DFT results

SnGe₂O₃ (P4/mmm, No. 123) by r2SCAN meta-GGA → cell volume (Z = 2) 163.8 Å³